Calculated properties

the niobium platinum germanide Nb4Pt5Ge5 in I-4, #82 was studied in r²SCAN, where its electron band mass equals 0.51 m_e.

cesium molybdenyl iodate in Pna21, #33 was studied in r²SCAN, where its electron band mass equals 2.70 m_e.

intermetallic MgZrIrIn in F-43m, #216 was studied in GGA-PBEsol, where its electron band mass equals 1.07 m_e.

Within r²SCAN+rVV10, SiP in R-3m is found to have an electron band mass of 0.41 m_e.

Within r²SCAN+rVV10, the thallium palladium mercury chloride Tl2PdHgCl6 in C2/m, #12 (remark: doubtful) is found to have an electron band mass of 1.64 m_e.

Within r²SCAN, the cesium sodium zinc hydride Cs3NaZn2H8 in P-3m1, #164 is found to have an electron band mass of 0.53 m_e.

AgGaSeS in I212121, #24 was studied in r²SCAN, where its electron band mass equals 0.15 m_e.

the cesium neptunium tin sulfide Cs2NpSnS4 in P2/m, #10 was studied in r²SCAN+rVV10, where its electron band mass equals 6.80 m_e.